DFT results

Crystal; Space group; Method; Remark; Total magnetic moment [μB/formula unit]
TiRuAs (titanium ruthenium arsenide); No. 46; r2SCAN; the magnetic order is undecided; 0.31
MgBe2Al2N4 (magnesium beryllium aluminum nitride); No. 164; r2SCAN; -; 0.00
LuScPt2 intermetallic; No. 63; PBE; -; 0.00
Sr2LaMn2O7 (strontium lanthanum manganese oxide); No. 107; r²SCAN+U; -; 7.00
B2BaO6Pb; No. 148; r²SCANh; -; 0.00
KZnScSe3; Cmcm; r²SCAN+rVV10; -; 0.00
MnFe2B3 (manganese iron boride); No. 63; r2SCAN; -; 6.23
Ba2Mg14Pt8Cu21 intermetallic; No. 166; r2SCAN; -; 0.00